Calculated properties

According to rVV10, orthorhombic TaCoSe5 (Cmcm) has a unit-cell volume of 607.1 Å³ and a number of formula units Z of 4.
At the PET-OMat-S+D3(BJ) (machine-learned potential) level, Bi2WO6 (C2/m) shows a unit cell volume (Z = 4) of 507.1 Å³ and a volume per atom of 14.09 Å³.
At the Stillinger-Weber (force field) level, monoclinic Zn2Hg2Se3Te (Pm) shows a conventional cell volume of 212.5 Å³ and a number of atoms in the cell of 8.
At the PET-OMat-S (machine-learned potential) level, In6AlN5As2 (R3m) shows a unit cell volume (hexagonal axes, Z = 3) of 771.9 Å³ and a volume per atom of 18.38 Å³.
According to HSE06+D3, rhombohedral bismuth(III) sulfide (R-3m) has a cell volume (hexagonal axes) of 371.2 Å³ and a number of formula units Z of 3.
According to r2SCANh, cubic KNaO (P-43m) has a unit cell volume (Z = 4) of 209.3 Å³ and a volume per atom of 17.44 Å³.
At the PBEsol level, tetragonal YRhGe3 (I4mm) shows a cell volume (Z = 2) of 185.5 Å³.
According to r2SCAN+U, monoclinic Ca2MnTaO6 (P21/c) has a volume of the unit cell (Z = 2) of 233.4 Å³.
At the r²SCAN level, SrCu4Ga4 (I4/m) shows a unit cell volume of 316.6 Å³ and a number of formula units Z of 2.
According to MACE-MPA-0+D3(BJ) (machine-learned potential), monoclinic Sn4S5Se3 (Cm) has a conventional cell volume (24 atoms) of 562.4 Å³.
At the r2SCAN0 level, Cr3MnO8 (Cm) shows a unit-cell volume (Z = 2) of 255.0 Å³.
At the PET-OMat-S (machine-learned potential) level, hexagonal CaCuP (P63/mmc) shows a volume of the conventional unit cell (Z = 2) of 111.0 Å³.
At the r2SCAN+rVV10 level, C9H6BrNO (P21/c) shows a unit cell volume of 779.8 Å³ and a number of atoms in the cell of 72.
At the bond-order (force field) level, monoclinic Cd3Zn2Te5 (Cm) shows a unit cell volume of 624.3 Å³, a number of formula units Z of 2 and a volume per atom of 31.22 Å³.
According to rSCAN, TiSi2O6 (C222) has a unit-cell volume (18 atoms) of 280.0 Å³.
At the r²SCAN level, hexagonal RbMg(CO3)F (P-62m) shows a conventional cell volume (21 atoms) of 277.0 Å³ and a volume per atom of 13.19 Å³.
At the AM05 level, orthorhombic Cs4Au3Ag (Pmm2) shows a unit cell volume of 314.3 Å³, a number of atoms in the cell of 8 and a volume per atom of 39.29 Å³.
According to PBE, orthorhombic Al3InSb2As2 (Cmm2) has a unit cell volume of 450.5 Å³ and a number of formula units Z of 2.
According to r2SCAN+U, tetragonal NbWO4 (I41md) has a cell volume V of 288.2 Å³ and a number of formula units Z of 4.
At the LDA level, hexagonal MoVP2Cl2 (P-6m2) shows a unit-cell volume (Z = 1) of 94.32 Å³.
At the r²SCAN level, monoclinic Ti5Nb2Mo5 (C2/m) shows a unit cell volume of 390.7 Å³ and a number of formula units Z of 2.
At the HSE06 level, La3Ga5SiO14 (P3) shows a unit-cell volume (Z = 1) of 295.6 Å³ and a volume per atom of 12.85 Å³.
At the r²SCAN level, monoclinic LaFeGe2 (P21/m) shows a unit cell volume (Z = 2) of 154.1 Å³.
At the WC level, orthorhombic BaSrAg2Ge6 (Amm2) shows a unit-cell volume of 440.3 Å³ and a number of formula units Z of 2.
According to r²SCAN, LaRu2FeO6 (R3) has a cell volume V (hexagonal axes) of 349.3 Å³ and a number of atoms in the cell of 30.
At the PBE level, tetragonal EuGa2Te4 (I422) shows a volume of the unit cell of 457.4 Å³ and a number of formula units Z of 2.
According to PBEsol, WSiO4 (I41md) has a cell volume of 225.4 Å³, a number of formula units Z of 4 and a volume per atom of 9.392 Å³.
At the r²SCAN level, hexagonal PtAu5 (P-62m) shows a volume of the unit cell (Z = 1) of 103.1 Å³.
At the LDA level, NiAs-type SnCu (P63/mmc) shows a unit cell volume (Z = 2) of 71.65 Å³ and a volume per atom of 17.91 Å³.
At the LDA level, trigonal SrH2S2 (P-3m1) shows a volume of the unit cell of 99.86 Å³, a number of formula units Z of 1 and a volume per atom of 19.97 Å³.
According to PBE, rhombohedral STO (R3m) has a conventional cell volume (hexagonal axes, Z = 3) of 185.1 Å³.
According to HSE06+D3, 1T-titanium disulfide has a unit cell volume (3 atoms) of 53.67 Å³.